Q: What does r2SCAN+rVV10 give for La2PdPtSb2 (P3m1)?
A: The α_s (opaque sample) is 51 %, the luminous transmittance T_lum for a 10 nm thin film is 31 %, the width of the photon-energy range with hyperbolic dispersion is 0.00 eV and the interband ε_2 averaged over 800–2500 nm is 13.

Task: estimate the r2SCAN+rVV10 result for Rb3Sb3Sn (Cm).
Answer: α_s (opaque sample) 68 %, luminous transmittance T_lum for a 10 nm thin film 43 %, width of the photon-energy range with hyperbolic dispersion 0.00 eV and interband ε_2 averaged over 800–2500 nm 1.5

Task: estimate the r²SCAN result for HPuSe (P-6m2).
Answer: α_s (opaque sample) 75 %, luminous transmittance T_lum for a 10 nm thin film 74 % and interband ε_2 averaged over 800–2500 nm 7.1

Task: estimate the r2SCAN+U result for CrV2O6 (P42/mnm).
Answer: α_s (opaque sample) 71 %, luminous transmittance T_lum for a 10 nm thin film 65 %, width of the photon-energy range with hyperbolic dispersion 0.00 eV and interband ε_2 averaged over 800–2500 nm 12

Q: What does r²SCAN give for GeInNa (F-43m)?
A: The α_s (opaque sample) is 51 %, the luminous transmittance T_lum for a 10 nm thin film is 31 % and the interband ε_2 averaged over 800–2500 nm is 17.

Task: estimate the r2SCAN+rVV10 result for BiCuIn4Se8 (R3m).
Answer: α_s (opaque sample) 67 %, luminous transmittance T_lum for a 10 nm thin film 47 %, width of the photon-energy range with hyperbolic dispersion 0.00 eV and interband ε_2 averaged over 800–2500 nm 1.7

Q: What does r²SCAN give for hexagonal BaS3Ti (P63/mmc)?
A: The α_s (opaque sample) is 71 %, the luminous transmittance T_lum for a 10 nm thin film is 52 %, the width of the photon-energy range with hyperbolic dispersion is 0.00 eV and the interband ε_2 averaged over 800–2500 nm is 7.2.

Q: What does r2SCAN+rVV10 give for UOBr (R-3m)?
A: The α_s (opaque sample) is 79 %, the luminous transmittance T_lum for a 10 nm thin film is 71 %, the width of the photon-energy range with hyperbolic dispersion is 0.00 eV and the interband ε_2 averaged over 800–2500 nm is 4.2.

Q: What does r2SCAN+U give for Ge2MnO8Pa (I-4m2)?
A: The α_s (opaque sample) is 84 %, the luminous transmittance T_lum for a 10 nm thin film is 91 %, the width of the photon-energy range with hyperbolic dispersion is 0.00 eV and the interband ε_2 averaged over 800–2500 nm is 4.0.

Q: What does r2SCAN+rVV10 give for Br2OPa (R3m)?
A: The α_s (opaque sample) is 77 %, the luminous transmittance T_lum for a 10 nm thin film is 96 %, the width of the photon-energy range with hyperbolic dispersion is 0.22 eV and the interband ε_2 averaged over 800–2500 nm is 6.7.

Task: estimate the r2SCAN+rVV10 result for BaPtTe (P-6m2).
Answer: α_s (opaque sample) 63 %, luminous transmittance T_lum for a 10 nm thin film 30 %, width of the photon-energy range with hyperbolic dispersion 0.00 eV and interband ε_2 averaged over 800–2500 nm 6.6

Q: What does r²SCAN give for Gd2MgTl (Fm-3m)?
A: The α_s (opaque sample) is 45 %, the luminous transmittance T_lum for a 10 nm thin film is 22 % and the interband ε_2 averaged over 800–2500 nm is 33.

Q: What does r2SCAN+rVV10 give for Br2HPa (R3m)?
A: The α_s (opaque sample) is 76 %, the luminous transmittance T_lum for a 10 nm thin film is 92 %, the width of the photon-energy range with hyperbolic dispersion is 0.08 eV and the interband ε_2 averaged over 800–2500 nm is 8.6.

Task: estimate the r²SCAN result for HfPtSi (Pnma).
Answer: α_s (opaque sample) 49 %, luminous transmittance T_lum for a 10 nm thin film 21 %, width of the photon-energy range with hyperbolic dispersion 0.00 eV and interband ε_2 averaged over 800–2500 nm 22

Task: estimate the r²SCAN result for AsPdSc (Pnma).
Answer: α_s (opaque sample) 51 %, luminous transmittance T_lum for a 10 nm thin film 20 %, width of the photon-energy range with hyperbolic dispersion 0.00 eV and interband ε_2 averaged over 800–2500 nm 14